First-principles data

CuNiO2 (No. 12) was studied in r2SCAN+U, where its highest phonon frequency equals 591 cm-1, its highest longitudinal phonon frequency at gamma equals 576 cm-1, its mean phonon frequency equals 323 cm-1, its Debye temperature of the mean phonon frequency equals 620 K, its widest phonon gap equals 0 cm-1 and its zero point energy equals 60.1 meV/atom. C4Hf5O (No. 12) was studied in DFT-r2SCAN, where its volume equals 12.4 Å³/atom. Within r2SCAN with spin–orbit coupling, Ti2VAl (Cmcm) is found to have an orbital moments (spins along c, Ti) of -0.002 μB, an orbital moments (spins along c, V) of -0.022 μB, an orbital moments (spins along b, Ti) of -0.002 μB and an orbital moments (spins along b, V) of -0.022 μB. AlRu3Si2 (No. 123) was studied in DFT-r2SCAN, where its bulk modulus equals 259 GPa. BeCd3SeTe3 (No. 160) was studied in DFT-HSE06, where its lowest optical phonon at the zone centre (negative if imaginary) equals 25.69 cm⁻¹. ZrNb2V9 (R-3m) was studied in DFT-r2SCAN, where its mean Bader charge (Zr) equals 1.46 e, its mean Bader charge (Nb) equals 0.35 e and its mean Bader charge (V) equals -0.24 e. Within mBEEF, Cl6CsPbTl (No. 149) is found to have an electron effective mass of 1.83 m_e. Within r2SCAN+rVV10, amorphous Ga0.74Al0.26O1.5 (remark: a learned potential made the glass; this method failed its lab check; its conductivities tend to be low) is found to have a Allen-Feldman thermal conductivity (100 K) of 0.476 W/(m K), a Allen-Feldman thermal conductivity (150 K) of 0.665 W/(m K), a Allen-Feldman thermal conductivity (200 K) of 0.797 W/(m K), a Allen-Feldman thermal conductivity (250 K) of 0.890 W/(m K), a Allen-Feldman thermal conductivity (400 K) of 1.04 W/(m K) and a Allen-Feldman thermal conductivity (500 K) of 1.09 W/(m K). a film of rhombohedral SrCN2 (01-12) on perovskite YCrO3 (001) was studied in r2SCAN+rVV10, where its work of separation equals 1.45 J/m², its shortest distance across equals 2.39 Å and its interface dipole equals -1.13 eV. LiInGeS4 (I-4) was studied in PBEsol+D3, where its volume equals 22.4 Å³/atom. Within r2SCAN+rVV10, Reuss's bound at 300 K, CsScTe2 (R-3m) is found to have a Reuss bulk modulus at 300 K by r2SCAN of 31.7 GPa. Within DFT-r2SCAN, CrMn2Ni9 (P4/mmm) is found to have a permittivity at 633 nm (ε1) of 10 and a permittivity at 633 nm (ε2) of 30.